Calculated properties

r2SCAN+rVV10 run on copper iron selenide (CuFeSe₂) in P-42m finished: heat of formation = -0.36 eV/atom
r2SCAN run on Co₂AlB₂ in Cmmm finished: DOS at the Fermi level = 0.36 per eV per atom
r2SCAN run on Co₃RuIr₁₂ in P4/mmm finished: magnitude of the Co spin magnetic moment with spin-orbit coupling = 2.01 μB
r2SCAN+U+rVV10 run on HgVBr₃ in P-1 finished: ρλ product along the least favorable axis = 714 ×10⁻¹⁶ Ω m², degree of spin polarization of the current = 20 %